* Pb2OSe (P21/m): r²SCAN+rVV10 thermal-conductivity-weighted median phonon mean free path at 300 K from r2SCAN BTE calculations 10.4 nm, 4ph scattering rate Γ_4ph normalised by the total rate for heat-carrying modes at 300 K (BTE with r2SCAN force constants) 11.6 %
* SrMg3Au2 (P6/mmm): r²SCAN resistivity–mean free path product along the worst axis 22.5 ×10⁻¹⁶ Ω m²
* AgMgScF6 (P-31c): r²SCAN E_f -3.38 eV/atom
* GdTe2 (P4/nmm): PBEsol+SOC largest atomic spin magnetic moment 6.672 Bohr magnetons, largest orbital moment magnitude on any atom 0.164 Bohr magnetons
* Li2O (Fm-3m), N on O's site: r²SCAN with HSE06 band edges ZPL energy for electron capture by the 0 charge state 3.56 eV, relaxation energy for electron capture in charge state 0 1.02 eV, average phonon energy for electron capture in charge state 0 82 meV, lower bound on the HR factor for electron capture at charge 0 12.5, classical nonradiative multiphonon (NMP) barrier for electron capture in charge state 0 1.57 eV, free-to-bound emission peak (radiative electron capture, initial q = 0) 2.54 eV
* Cu2CdGeTe2Se2 (C2), Li at the Cd position (Li_Cd), optimal growth conditions for forming the defect: r²SCAN+rVV10 with HSE06 band edges defect formation energy of the 0 charge state for EF at the valence band edge 0.62 eV, defect formation energy of the -1 charge state for EF at the valence band edge 0.65 eV
* non-crystalline 60La2O3–40MgO (mol%): r²SCAN+rVV10 (remark: a learned potential made the glass) harmonic vibrational heat capacity per unit mass at 500 K 0.418 J g⁻¹ K⁻¹, harmonic vibrational heat capacity per unit mass at 600 K 0.427 J g⁻¹ K⁻¹
* Ga5N3P2 (R3m): LDA density of electronic states g(E) within roughly 0.2 eV on either side of the Fermi level 0.049 states/eV per atom
* La4Mg7Ge6 (C2/m): r²SCAN G-modulus 45 GPa, modulus of elasticity in tension 109 GPa
* zircon-type NbBO4(100)/tetragonal ZnGeP2(101): r²SCAN+rVV10 ideal work of separation (W_sep) 0.778 J/m2, d_min (film–substrate) 2.02 Å, interfacial dipole energy -0.174 eV
* RbTlAsS3 (C2/m): r²SCAN+rVV10 Rb 4p orbital occupancy per atom 6.0, centroid of the occupied Rb 4p PDOS (E_VBM = 0) -10.35 eV, Tl 6s orbital occupancy per atom 1.9, centroid of the occupied Tl 6s PDOS (E_VBM = 0) -4.12 eV, Tl 6p orbital occupancy per atom 1.0, As 4s orbital occupancy per atom 1.4
* LiLuPdGe (F-43m): MACE-MPA-0 (machine-learned potential) bulk modulus B 102 GPa
* Mg2Be2Te3Se (C2): r²SCAN+rVV10 E_f -0.81 eV/atom
* Sc3Al5O12 (Ia-3d): r²SCAN bulk modulus B 194 GPa
* vertical TiNBr/In2Se3-tet heterostructure of monolayers: r²SCAN+rVV10 with HSE06 band edges (remark: unreliable, as it has next to no gap; this method failed a lab check: barrier for holes) valence band step from TiNBr to In2Se3-tet 1.150 eV
* PrIr2Zn4 (P42/mnm): r²SCAN+rVV10 E_f -0.42 eV/atom
* vacancy-ordered double perovskite Rb2PdCl6 (Fm-3m): r²SCAN+rVV10 average on-site harmonic force constant for rubidium 27 N/m, average on-site harmonic force constant for palladium 371 N/m, average on-site harmonic force constant for chlorine 82 N/m
* TlSrUBr6 (P-31c): r²SCAN+U electron effective mass m* 2.70 m_0
* CuMg2V2O8 (P2_1/c): r²SCAN total magnetic moment per atom 0.08 μ_B/atom
* Sr2VMoO6 (I4/mmm): r²SCAN+U E_f -2.78 eV/atom
* zinc blende AlAs (F-43m): SCAN bulk modulus B 76 GPa; vs experimental value: bulk modulus = 77 GPa (zincblende)
* La3Cu2Al2 (Immm): r²SCAN hyperbolic bandwidth 0.00 eV, mean interband ε″ (800–2500 nm) 44
* HgSnSe (Cmcm): r²SCAN+rVV10 density of states at the Fermi level with spin-orbit coupling 0.07 per eV per atom
* SrBiCuSe3 (P2_1/m): r²SCAN+rVV10 elastic stiffness constant C11 66.4 GPa, elastic stiffness constant C12 35.2 GPa, elastic stiffness constant C13 35.6 GPa, elastic stiffness constant C22 104 GPa, elastic stiffness constant C23 24.1 GPa, elastic stiffness constant C33 81.6 GPa